First-principles data

crystal & symmetry & system & theory & remark & result \\
\hline
InGeS3 & P-31m & hole carriers & HSE06 + spin-orbit coupling & - & Seebeck coefficient at 600 K (doping 1e+18 per cm³) 703 μV/K; Seebeck coefficient at 600 K (doping 1e+19 per cm³) 504 μV/K; Seebeck coefficient at 600 K (doping 1e+20 per cm³) 307 μV/K; Seebeck coefficient at 600 K (doping 1e+21 per cm³) 115 μV/K \\
H interstitial at the NiGe(101)/Ge(111) interface & - & 0.9×10¹⁴ atoms/cm² & r²SCAN & the Fermi level reaches a band edge; an idealized interface; this method failed its lab check & shift of the electron barrier (doped less clean) 0.07 eV \\
Rh5Ti2P & Pbam & - & r²SCAN & - & plasma frequency 0.91 eV; rms Fermi velocity 2.27 ×10⁵ m/s; resistivity times mean free path 159 ×10⁻¹⁶ Ω m²; lowest plasma frequency 0.70 eV; highest plasma frequency 1.10 eV; resistivity times mean free path along best axis 124 ×10⁻¹⁶ Ω m² \\
Au3VSe4 & P-43m & - & r2SCAN+rVV10 & - & electron density of states mass 5.8 m_e; effective density of conduction states at 300 K 3.5e+20 per cm³; distance to the next conduction band 0.03 eV; hole mass 0.54 m_e; hole density of states mass 1.2 m_e; effective density of valence states at 300 K 3.2e+19 per cm³ \\
FeGe2 & I4/mcm & - & revTPSS & - & energy of formation -0.20 eV/atom \\
Ba2SrCa3Te6 & C2/m & - & r2SCAN+rVV10 & - & nearest neighbours (Ca–Te) 3.19 Å; nearest neighbours (Sr–Te) 3.37 Å; nearest neighbours (Ba–Te) 3.41 Å \\
VPO5 & P42/mbc & +1% uniaxial strain parallel to [001] & WC & - & energy relative to the unstrained cell 0.696 meV/atom; uniaxial stress, positive in tension 1.632 GPa \\
AgCdSbS4 & I-4 & on the lattice of AgCdPS4 & LDA & - & mean electron mass 0.17 m_e \\
VFeSb(110) on a Sr2In2O5(100) substrate & - & - & r2SCAN+rVV10 with HSE06 band edges & - & valence offset (film less substrate) -0.0147 eV \\
monoclinic ZrO2 & P21/c & Ta_Zr-O_i pair & r²SCAN & Ta_Zr–O_i(+1) is lower with its parts further apart & transition level above valence band (+2/+1) 0.34 eV; transition level above valence band (+1/-1) 1.36 eV \\
SrTeSe2 & Pm & - & r²SCAN & signs depend on the cell's orientation & second-harmonic coefficient (d33) -533 pm/V; second-harmonic coefficient (d32) -475 pm/V; second-harmonic coefficient (d11) -61.5 pm/V; second-harmonic coefficient (d13) 58.3 pm/V; second-harmonic coefficient (d31) 25.3 pm/V; second-harmonic coefficient (d12) -1.08 pm/V \\
KEuP4O12 & P21/c & - & r²SCAN & - & elastic constant (C11) 94.2 GPa; elastic constant (C12) 42.4 GPa; elastic constant (C13) 32.9 GPa; elastic constant (C22) 99.5 GPa; elastic constant (C23) 49.6 GPa; elastic constant (C33) 93.6 GPa \\
CaP2N4 & Cc & - & r²SCAN & - & shear modulus 71.1 GPa; Young's modulus 178 GPa; Poisson ratio 0.25; density 3.22 g/cm³; hydrostatic bulk modulus 112 GPa; universal anisotropy index 1.4 \\
AlTi4AsN2 & P-6m2 & - & r²SCAN & - & density of states within about 0.2 eV of the Fermi level 0.433 states/eV per atom \\
CoV7 & I4/mmm & - & r²SCAN & - & field gradient Vzz (Co) 0.99 ×10²¹ V/m²; field gradient's asymmetry (Co) 0.00; quadrupole coupling size (Co) 10.0 MHz; highest NQR line (Co) 2.15 MHz \\
V3ZnO8 & Iba2 & - & r2SCAN+U & - & highest phonon frequency 1015 cm-1; mean phonon frequency 404 cm-1; Debye temperature of the mean phonon frequency 774 K; widest phonon gap 46 cm-1; zero point energy 75.1 meV/atom; isochoric specific heat at 298 K 0.628 J/(g K) \\
NaVN2 & I-42d & - & r²SCAN & - & mean Bader basin volume (Na) 9.1 Å³; mean Bader basin volume (V) 8.2 Å³; mean Bader basin volume (N) 18.3 Å³ \\
Hg2CdS3 & Cc & - & r²SCAN & - & mean electron mass 0.04 m_e \\
parkerite-type Bi2Rh3S2 & - & - & r²SCAN & - & electrons per atom (filled shells, Rh 4d) 8.2; band centre from the Fermi level (filled shells, Rh 4d) -2.71 eV; electrons per atom (filled shells, Bi 6s) 1.9; band centre from the Fermi level (filled shells, Bi 6s) -11.18 eV; electrons per atom (filled shells, Bi 6p) 2.8; band centre from the Fermi level (filled shells, Bi 6p) -3.55 eV \\
Be0.7B0.3O0.84N0.21/GaN stack & - & - & r2SCAN with hybrid band edges & a learned potential made the glass & hole barrier 0.688 eV \\
C12H13CdI2N5 & P-1 & - & r2SCAN+rVV10 & - & nearest neighbours (C–H) 1.08 Å; nearest neighbours (N–N) 1.30 Å; nearest neighbours (C–N) 1.33 Å; nearest neighbours (Cd–N) 2.24 Å; nearest neighbours (Cd–I) 2.70 Å \\
In2CdSrCl6 & P4mm & - & r2SCAN+rVV10 & - & electrons per atom (filled shells, Cd 4d) 10; band centre from the valence band top (filled shells, Cd 4d) -7.08 eV; electrons per atom (filled shells, In 5s) 1.9; band centre from the valence band top (filled shells, In 5s) -1.66 eV; electrons per atom (filled shells, In 5p) 0.7; electrons per atom (filled shells, Cl 3p) 5.7 \\
CaMg2Hg3O6 & C2/m & - & v2-sregTM & doubtful & mean electron mass 0.54 m_e \\
MgRhPt2 & Cmmm & - & r²SCAN & - & permittivity at 633 nm (ε1) -16; permittivity at 633 nm (ε2) 17 \\